Within PET-MAD-S 1.6 (machine-learned potential), Ta₂WN₃ [No. 187] is found to have a lowest optical phonon at the zone centre (negative if imaginary) of 105.2 cm⁻¹.
K₅Sc₃Mo₂S₁₀ [No. 12] was studied in r²SCAN, where its volume equals 22.3 Å³ per atom.
Within r2SCAN+rVV10, KMnSb [Cmcm] is found to have a density of 4.21 g/cm³ and a cohesive energy of 2.89 eV/atom.
WS₂ grown at 900 °C (anion share 0) with Nb at a doping level of 10^19.7 cm⁻³ was studied in VASP (PBEsol with hybrid band edges), where its log10 of the holes per cm³ equals 18.52, its acceptor level equals 0.186 eV, its log10 of the solubility per cm³ equals 19.92 and its supersaturation equals -0.0920 eV.
Within PBEsol, RuCu2Al [F-43m] is found to have an energy of formation of -0.14 eV per atom.
LiTaMoO6 [Pbcn] was studied in r²SCAN, where its volume equals 11.1 Å³ per atom.
MgInN [P4/nmm] (compare: mixture) was studied in BEEF-vdW against the same mixture, where its energy in BEEF-vdW above the mixture of its competing phases equals 27 meV per atom.
Re2NiAl2 [I4/mmm] was studied in r²SCAN, where its density equals 12.16 g/cm³, its energy above competing phases equals 13 meV/atom, its cohesive energy equals 5.83 eV/atom and its states at Fermi level equals 0.45 per eV per atom.
HfNb2C [P63/mmc] was studied in PBEsol, where its lowest optical phonon at the zone centre (negative if imaginary) equals -59.28 cm⁻¹.
SiC [No. 31] was studied in r²SCAN, where its density equals 2.78 g/cm³, its energy above competing phases equals 372 meV/atom and its cohesive energy equals 6.07 eV/atom. Measurements on SiC (phase not stated) find a cohesive energy of 1227.7 kJ/mol. Measurements on SiC (α (6H), P63mc) find a density of 3.2 g/cm³.
2H-TaS₂ was studied in optB86b-vdW, where its net moment equals 0.00 μB per atom.
TiMoN [No. 156] was studied in PET-OMat-S (machine-learned potential), where its energy of formation equals -0.90 eV per atom.
Ti₂W₃As₄ [No. 84] was studied in r²SCAN, where its volume equals 17.3 Å³ per atom.
Within r²SCAN, TiFeAl [No. 40] is found to have a largest atomic moment of 2.35 μB, a magnetisation of 0.29 T and a size of the spin polarisation at Fermi level of 5 %.
Within r2SCAN+D3(BJ), Mo₃SnS₈ [No. 187] (biaxial ε_∥ = +0.5%, (0001) plane) is found to have a calculated smallest direct gap of 1.383 eV.
Within LDA, ceria (CeO₂) (at p = 2.5 GPa) is found to have a calculated band gap of 2.00 eV. Experimentally, CeO2 (Fm-3m) at ambient pressure has a band gap of 3.2 eV (bulk).
Within PET-OMAD-S (machine-learned potential), Y₂ZnHg [No. 225] is found to have a shear modulus (Hill average) of 28.80 GPa, a Young's modulus (Hill average) of 75.34 GPa, a highest zone-centre vibration of the computed cell of 150.7 cm⁻¹, an energy of mixing from YZn and YHg in the Pm-3m structure of 9.520 meV/atom, a Poisson's ratio (Hill average) of 0.308 and a longitudinal speed of sound in a polycrystal of 3.626 km/s.
orthorhombic CaHfO3 [Pnma] was studied in HSE06, where its net moment equals 0.00 μB per atom.
ZnSc₂S₄ thiospinel (gap: G0W0, wavelength: 480, thickness: 500) was studied in r2SCAN+rVV10 with independent particles and G0W0's gap, at long wavelengths, where its long-wave refractive index by independent particles equals 2.47 and its long-wave birefringence by independent particles equals 0.000.
CsTlMoO₄ [No. 82] was studied in r²SCAN, where its static permittivity equals 9.4.
Within HSE06+D3, KTaTe₂ [No. 187] is found to have an energy of formation of -0.71 eV per atom.
LuOI [No. 129] was studied in HSE06, where its calculated least direct gap equals 4.72 eV, its density equals 7.06 g/cm³ and its energy above competing phases equals 8 meV/atom.
Within r2SCAN+rVV10, PrAs [No. 123] is found to have a density of 7.26 g/cm³, an energy above competing phases of 481 meV/atom and a states at Fermi level of 0.28 per eV per atom. When PrAs (NaCl type, Fm-3m) is measured, the density is 6.606 g/cm³.
Within r²SCAN, BaPd₂PbAs [No. 139] is found to have a net moment of 0.00 μB per atom.